- cubic perovskite CsF3Mg: PET-MAD-S 1.6+D3(BJ) (machine-learned potential) unit cell volume 72.80 Å³, number of atoms in the cell 5